{"compound": "Al3 Cl3 I12 La2", "space_group": "R32, no. 155", "method": "r2SCAN meta-GGA", "unit cell volume (hexagonal axes, Z = 3) [Å³]": 4003}
{"compound": "anti-Ruddlesden–Popper Ba4As2O", "space_group": "I4/mmm", "method": "PBEsol+D3", "unit cell volume [Å³]": 443.6, "number of atoms in the cell": 14}